Simulation summary

r²SCAN predicts that Nb5In2Ga (space group I4/mcm) (remark: metallic, and in good metals electrons carry most of the heat) has a bulk-to-shear modulus ratio of 1.99, a P-wave velocity V_P of 5.52 km s⁻¹, a v_t of 3.03 km s⁻¹, a Debye-averaged speed of sound of 3.38 km s⁻¹, a Debye temperature θ_D of 381 K and a minimum lattice thermal conductivity of 0.92 W m-1 K-1.